NaCl-type holmium nitride, conduction electrons by r²SCAN + spin-orbit coupling (remark: The undoped crystal's own electrons and holes change the coefficient by 10 μV/K or more up to 10¹⁸ per cm³ at 600 K and up to 10¹⁹ at 900 K, and the second set's often at heavier doping and lower temperature too. Those values hang on the gap, and on giving electrons and holes the same relaxation time. r2SCAN usually makes a gap too narrow. In the DFT code and without spin-orbit coupling, HSE06 gives these bands a gap of 0.89 eV) -> Seebeck coefficient at 900 K and a carrier concentration of 1e+18 cm⁻³ -161 μV K⁻¹, Seebeck coefficient at 900 K and a carrier concentration of 1e+19 cm⁻³ -253 μV K⁻¹, Seebeck coefficient at 900 K and a carrier concentration of 1e+20 cm⁻³ -182 μV K⁻¹, Seebeck coefficient at 900 K and a carrier concentration of 1e+21 cm⁻³ -61 μV K⁻¹
hexagonal hafnium(0001) on top of cubic Cu<sub>3</sub>VS<sub>4</sub>(110) by r²SCAN+rVV10 -> closest atomic contact across the interface 2.42 angstrom, interface dipole barrier -0.631 eV
NaBa<sub>2</sub>N [R3m, rhombohedral] by r2SCAN meta-GGA -> magnetic moment per atom 0.00 μB per atom
BaCaTe4 [P4/nbm] by HSE06 hybrid DFT -> static dielectric constant 12.7
ZrIrAl [Pnma, orthorhombic] by r2SCAN meta-GGA -> volume-specific absorption cross-section σ<sub>abs</sub>/V of a small sphere in H₂O (400–700 nm) 13 μm²/μm³, volume-specific absorption cross-section σ<sub>abs</sub>/V of a small sphere in H₂O (700–1350 nm) 4.8 μm²/μm³
LaNb7O12 [P21/c] by r2SCAN meta-GGA -> r2SCAN gap without SOC 0.61 eV
YRu3B2 [P6/mmm] by r2SCAN meta-GGA -> energy below which phonons contribute half of the electrical resistivity at 77 K 11 meV
BaReN<sub>3</sub> [C2/c, monoclinic] by r2SCAN meta-GGA -> distance to the convex hull 20 meV atom⁻¹, cohesive energy per atom 5.47 eV per atom, D<sub>calc</sub> 6.44 g/cm^3, formation energy with SOC -0.662 eV per atom
Ta<sub>2</sub>InAl [I-4m2, tetragonal] by WC -> average DOS within approximately ±0.2 eV of the Fermi level 0.605 states/eV per atom, average v<sub>F</sub> 4.120 10⁵ m/s
Cs2AgVTeS3 [Cc] by r²SCAN+rVV10 -> formation energy from the elements -1.06 eV per atom
LaY5Cu4 [P4/mmm] by r2SCAN meta-GGA -> C<sub>11</sub> 105 GPa, C<sub>12</sub> 38.2 GPa, C<sub>13</sub> 34.3 GPa, C<sub>33</sub> 89.8 GPa, C<sub>44</sub> 31.5 GPa, C<sub>66</sub> 27.6 GPa
RaMg<sub>2</sub>Se<sub>3</sub> [Immm, orthorhombic] by r²SCAN+rVV10 -> computed minimum direct band gap 2.64 eV, computed electronic band gap E<sub>g</sub> with SOC included 2.18 eV
amorphous As45In15Se40 by r²SCAN+rVV10 (remark: a learned potential made the glass; its conductivities tend to be high) -> amorphous limit of thermal conductivity (Cahill–Pohl) at 300 K 0.31 W/(m·K), high-temperature amorphous limit of thermal conductivity (Cahill–Pohl) 0.32 W/(m·K), longitudinal acoustic velocity 2.54 km/s, shear wave speed 1.35 km/s
SrCu [Pnma, orthorhombic] by r2SCAN meta-GGA -> formation energy from the elements -0.04 eV per atom
ScZrCo4 [F-43m] by r2SCAN meta-GGA -> D<sub>calc</sub> 7.50 g/cm^3
Ca2MoO5 [I4mm] by GW (G₀W₀@HSE06) -> computed direct band gap 5.451 eV